Calculated properties

With PET-OMat-S (machine-learned potential), we obtain for Fe2 La2 Mn1 Rh1 Si4 (No. 21) a cell volume of 335.3 Å³ and a number of atoms in the cell of 20.
With PET-OMAD-S (machine-learned potential), we obtain for BC8 Sn a cell volume (16 atoms) of 501.0 Å³.
With LDA, we obtain for Mo1 N2 W1 (No. 194) a cell volume (8 atoms) of 78.32 Å³ and a volume per atom of 9.790 Å³.
With r2SCAN, we obtain for Ce2Ni5Ga5 (Pmmm) a cell volume of 184.8 Å³ and a number of formula units Z of 1.